According to r²SCAN+D3(BJ), Sb3GaSeS3Te2 (Cm) has a mean distance from Se to its 3 nearest neighbours of 2.688 Å and a mean distance from S to its 3 nearest neighbours of 2.695 Å.